Simulation summary

compound & symmetry & functional & result \\
\hline
RuHg$_2$KCl$_8$ & P$\bar{1}$ & r²SCAN+rVV10 & EFG V$_{zz}$ (K) -1.66 ×10²¹ V/m²; η$_Q$(K) 0.62; absolute value of the nuclear quadrupole coupling constant of potassium 2.43 MHz; max. NQR freq. (K) 1.29 MHz; EFG V$_{zz}$ (Ru) -17.8 ×10²¹ V/m²; η$_Q$(Ru) 0.05 \\
NaAg(BF$_4$)$_2$ & R$\bar{3}$, No. 148 & r²SCAN & EFG V$_{zz}$ (B) -0.061 ×10²¹ V/m²; η$_Q$(B) 0.00; absolute value of the nuclear quadrupole coupling constant of boron 0.060 MHz; max. NQR freq. (B) 0.030 MHz \\
Au$_2$PdSn intermetallic & P4/mmm, No. 123 & r²SCAN & EFG V$_{zz}$ (Pd) -6.90 ×10²¹ V/m²; η$_Q$(Pd) 0.00; absolute value of the nuclear quadrupole coupling constant of palladium 110 MHz; max. NQR freq. (Pd) 33.0 MHz; EFG V$_{zz}$ (Sn) 4.56 ×10²¹ V/m²; η$_Q$(Sn) 0.00 \\
CsV$_2$O$_4$(IO$_3$)$_3$ & Ima2, No. 46 & r²SCAN & EFG V$_{zz}$ (Cs) 5.28 ×10²¹ V/m²; η$_Q$(Cs) 0.19; absolute value of the nuclear quadrupole coupling constant of cesium 0.438 MHz; max. NQR freq. (Cs) 0.094 MHz; EFG V$_{zz}$ (V) 7.10 ×10²¹ V/m²; η$_Q$(V) 0.92 \\
orthorhombic thulium cobaltite & - & r²SCAN+U & EFG V$_{zz}$ (Co) -1.81 ×10²¹ V/m²; η$_Q$(Co) 1; absolute value of the nuclear quadrupole coupling constant of cobalt 18.3 MHz; max. NQR freq. (Co) 3.51 MHz \\
Pb4Sn3WO13 & R3m & r²SCAN & EFG V$_{zz}$ (Sn) 10.6 ×10²¹ V/m²; η$_Q$(Sn) 0.16; EFG V$_{zz}$ (W) 3.70 ×10²¹ V/m²; η$_Q$(W) 0.00 \\
Br$_2$EuO$_2$SrV & I4mm, no. 107 & r²SCAN+U & EFG V$_{zz}$ (Sr) 3.53 ×10²¹ V/m²; η$_Q$(Sr) 0.00; absolute value of the nuclear quadrupole coupling constant of strontium 26.0 MHz; max. NQR freq. (Sr) 4.34 MHz; EFG V$_{zz}$ (Eu) 9.05 ×10²¹ V/m²; η$_Q$(Eu) 0.02 \\
Mg5WIr6 & Immm & r²SCAN & EFG V$_{zz}$ (W) 2.79 ×10²¹ V/m² \\